1. tetragonal Pd5AuIn2 (I4/mmm, #139): DFT (r2SCAN) energy above hull (E_hull) 13 meV per atom, cohesive energy 4.07 eV atom⁻¹, N(EF) 0.34 per eV per atom, band-structure Sommerfeld coefficient γ_band 6.48 mJ/(mol K²), D_calc 12.19 g cm⁻³, E_form (SOC) -0.477 eV atom⁻¹
2. Li2Mn2N3 (C2/m): DFT (r2SCAN) energy above hull (E_hull) 79 meV per atom, cohesive energy 3.97 eV atom⁻¹, N(EF) 0.18 per eV per atom, band-structure Sommerfeld coefficient γ_band 2.87 mJ/(mol K²), D_calc 3.74 g cm⁻³